DFT results

| Formula | Space group | System | Theory | Difference in total cell magnetic moment (with minus without one interstitial F atom) [μB] |
|---|---|---|---|---|
| MgTa2N4 | Cmcm | interstitial F | r²SCAN | 0.00 |